monoclinic HfCu2S3 (1 1 0) in C2/m, monoclinic, 7.2 Å thick film by DFT-PBEsol -> surface energy 0.6 J/m2
monoclinic Au4Pd3Ti2 in C2/m, monoclinic by DFT-r2SCAN (remark: metallic, and in good metals electrons carry most of the heat) -> bulk over shear modulus 3.10, longitudinal sound speed 4.27 km/s, transverse sound speed 2.03 km/s, mean sound speed 2.28 km/s, Debye temperature 270 K, minimum lattice thermal conductivity 0.73 W/(m K)
monoclinic Ir2CaSr3O9 (1 0 0) in P2_1/c, monoclinic, top layer half a plane of Ca, then O and Sr by DFT-r2SCAN -> moment within spheres of topmost atoms (Ir) 0.76 μB
orthorhombic bismuth selenide chloride in Pnma, orthorhombic by r²SCAN+rVV10 -> mean Bader basin volume (Bi) 23.4 Å³, mean Bader basin volume (Se) 29.8 Å³, mean Bader basin volume (Cl) 26.5 Å³